DFT results

PBEsol run on CdPbTe2 in #160 finished: cell volume (hexagonal axes) = 475.8 Å³, number of formula units Z = 3, volume per atom = 39.65 Å³